Simulation summary

| Crystal | Space group | System | Method | Result |
|---|---|---|---|---|
| Zr2Pt2Se5Te3 | No. 156 | -1.2% biaxial strain in the (0001) plane | TASK | near-Fermi-level density of states (DOS, window half-width ≈ 0.4 eV) 0.214 states/eV per atom |
| SrAg2SiTe3Se | No. 1 | - | r2SCAN meta-GGA | density 5.561 g/cm³; mean nearest-neighbour (NN) spacing 2.612 Å; lattice parameter along the a axis 6.655 Å; unit-cell edge length b 6.795 Å; unit cell dimension c 6.818 Å; average Te-site bond length (first coordination sphere) 2.525 Å |